Simulation summary

ordered LaNi$_2$In$_{0.5}$Ga$_{0.5}$ (P$\bar{3}$m1)
functional: r²SCAN
interband ε2 (0.5 eV): 45
interband ε2 (0.75 eV): 27
interband ε2 (1 eV): 24
interband ε2 (1.25 eV): 20
interband ε2 (1.5 eV): 16
interband ε2 (2 eV): 18

MgMn$_2$RuC (P4/mmm)
functional: r²SCAN
interband ε2 (0.5 eV): 32
interband ε2 (0.75 eV): 27
interband ε2 (1 eV): 18
interband ε2 (1.25 eV): 23
interband ε2 (1.5 eV): 23
interband ε2 (2 eV): 15

ScFe4P12 (Im-3)
functional: r²SCAN
interband ε2 (3 eV): 15
interband ε2 (5 eV): 19

Ca2Ni4InSn3 (P-4m2)
functional: r²SCAN
interband ε2 (3 eV): 7.5
interband ε2 (5 eV): 6.3

ZrNi$_2$Si$_2$ (I4/mmm)
functional: r²SCAN
interband ε2 (0.5 eV): 35
interband ε2 (0.75 eV): 23
interband ε2 (1 eV): 17
interband ε2 (1.25 eV): 14
interband ε2 (1.5 eV): 11
interband ε2 (2 eV): 15

ordered Ca$_2$Mg$_{0.5}$Zn$_{0.5}$Ga (R$\bar{3}$m)
functional: r²SCAN
interband ε2 (3 eV): 6.9
interband ε2 (5 eV): 4.2

BaBiSb (Cmcm)
functional: r2SCAN+rVV10
interband ε2 (3 eV): 7.2
interband ε2 (5 eV): 8.2

Ca2PtAu3Sn4 (P-4m2)
functional: r²SCAN
interband ε2 (3 eV): 12
interband ε2 (5 eV): 6.2

Fe$_3$InGe$_2$ (P6/mmm)
functional: r²SCAN
interband ε2 (3 eV): 12
interband ε2 (5 eV): 11

Ga7Al3 (C2/m)
functional: r²SCAN
interband ε2 (0.5 eV): 226
interband ε2 (0.75 eV): 125
interband ε2 (1 eV): 69
interband ε2 (1.25 eV): 39
interband ε2 (1.5 eV): 28
interband ε2 (2 eV): 15

ScPtZnIn (F$\bar{4}$3m)
functional: r²SCAN
interband ε2 (3 eV): 10
interband ε2 (5 eV): 8.7

BaAgZn$_3$ (Fmm2)
functional: r²SCAN
interband ε2 (3 eV): 5.1
interband ε2 (5 eV): 3.8

Sc$_4$Ru$_2$ZnSn (R$\bar{3}$m)
functional: r²SCAN
interband ε2 (3 eV): 15
interband ε2 (5 eV): 9.1

Y2ScPt2In3 (Amm2)
functional: r²SCAN
interband ε2 (3 eV): 13
interband ε2 (5 eV): 7.5

ordered Ti$_2$In$_{0.5}$Ga$_{0.5}$C (P$\bar{6}$m2)
functional: r²SCAN
interband ε2 (3 eV): 15
interband ε2 (5 eV): 11

Pd$_6$PtSi (R$\bar{3}$)
functional: r²SCAN
interband ε2 (0.5 eV): 92
interband ε2 (0.75 eV): 65
interband ε2 (1 eV): 46
interband ε2 (1.25 eV): 34
interband ε2 (1.5 eV): 27
interband ε2 (2 eV): 18

Ru$_2$MoAl (P4/mmm)
functional: r²SCAN
interband ε2 (0.5 eV): 15
interband ε2 (0.75 eV): 12
interband ε2 (1 eV): 9.3
interband ε2 (1.25 eV): 17
interband ε2 (1.5 eV): 31
interband ε2 (2 eV): 29

Ta$_2$VB$_2$ (P4/mbm)
functional: r²SCAN
interband ε2 (0.5 eV): 44
interband ε2 (0.75 eV): 39
interband ε2 (1 eV): 38
interband ε2 (1.25 eV): 30
interband ε2 (1.5 eV): 26
interband ε2 (2 eV): 22

Sc$_4$AuZn$_3$ (P4/mmm)
functional: r²SCAN
interband ε2 (0.5 eV): 39
interband ε2 (0.75 eV): 25
interband ε2 (1 eV): 15
interband ε2 (1.25 eV): 16
interband ε2 (1.5 eV): 18
interband ε2 (2 eV): 14

cubic KZn13 (Fm-3c, No. 226)
functional: r²SCAN
interband ε2 (0.5 eV): 20
interband ε2 (0.75 eV): 68
interband ε2 (1 eV): 66
interband ε2 (1.25 eV): 81
interband ε2 (1.5 eV): 55
interband ε2 (2 eV): 34

MgMn$_2$C (P6$_3$/mmc)
functional: r²SCAN
interband ε2 (0.5 eV): 50
interband ε2 (0.75 eV): 36
interband ε2 (1 eV): 42
interband ε2 (1.25 eV): 27
interband ε2 (1.5 eV): 23
interband ε2 (2 eV): 17

Ti2VAg (P4/mmm)
functional: r²SCAN
interband ε2 (3 eV): 18
interband ε2 (5 eV): 5.3

HfTaCu$_2$Si$_4$ (P4mm)
functional: r²SCAN
interband ε2 (0.5 eV): 21
interband ε2 (0.75 eV): 23
interband ε2 (1 eV): 35
interband ε2 (1.25 eV): 26
interband ε2 (1.5 eV): 26
interband ε2 (2 eV): 31

Y$_4$Pd$_{12}$P (Im$\bar{3}$m)
functional: r²SCAN
interband ε2 (3 eV): 14
interband ε2 (5 eV): 7.9

LaIr2GeP (P4/nmm)
functional: r²SCAN
interband ε2 (3 eV): 14
interband ε2 (5 eV): 8.9

BaMgGaAl$_2$ (Imm2)
functional: r²SCAN
interband ε2 (0.5 eV): 28
interband ε2 (0.75 eV): 30
interband ε2 (1 eV): 27
interband ε2 (1.25 eV): 24
interband ε2 (1.5 eV): 21
interband ε2 (2 eV): 22

Zr$_6$PTe$_2$ (P$\bar{6}$2m)
functional: r²SCAN
interband ε2 (3 eV): 14
interband ε2 (5 eV): 9.9

Cu$_2$ZrIn (Fm$\bar{3}$m)
functional: r²SCAN
interband ε2 (3 eV): 12
interband ε2 (5 eV): 17

CsTl$_2$Bi (Pmmn)
functional: r2SCAN+rVV10
interband ε2 (3 eV): 18
interband ε2 (5 eV): 2.9

Sr$_2$RuRhSi$_2$ (P$\bar{4}$m2)
functional: r²SCAN
interband ε2 (0.5 eV): 10
interband ε2 (0.75 eV): 17
interband ε2 (1 eV): 25
interband ε2 (1.25 eV): 19
interband ε2 (1.5 eV): 15
interband ε2 (2 eV): 9.2

Y$_2$PdAg (P2$_1$/m)
functional: r²SCAN
interband ε2 (0.5 eV): 56
interband ε2 (0.75 eV): 53
interband ε2 (1 eV): 35
interband ε2 (1.25 eV): 25
interband ε2 (1.5 eV): 18
interband ε2 (2 eV): 12

Au7InGe2 (I4/mmm)
functional: r²SCAN
interband ε2 (0.5 eV): 92
interband ε2 (0.75 eV): 46
interband ε2 (1 eV): 32
interband ε2 (1.25 eV): 21
interband ε2 (1.5 eV): 16
interband ε2 (2 eV): 11